{"compound": "Cs₂HgCl₄", "space_group": "Pnma", "method": "r2SCAN0", "remark": "from a calculation that gave no moduli", "second-order elastic constant C11 [GPa]": 32.4, "second-order elastic constant C12 [GPa]": 7.6, "second-order elastic constant C13 [GPa]": 6.6, "second-order elastic constant C33 [GPa]": 11.6, "second-order elastic constant C44 [GPa]": -0.5, "second-order elastic constant C66 [GPa]": 2.0}
{"compound": "Ac₂SiI₂", "space_group": "P3̄m1", "system": "cell parameters taken from Ac₂SiBr₂", "method": "SevenNet-0+D3(BJ) (machine-learned potential)", "second-order elastic constant C11 [GPa]": 73.63, "second-order elastic constant C12 [GPa]": 65.92, "second-order elastic constant C13 [GPa]": 75.81, "second-order elastic constant C33 [GPa]": 81.84, "second-order elastic constant C44 [GPa]": 46.53}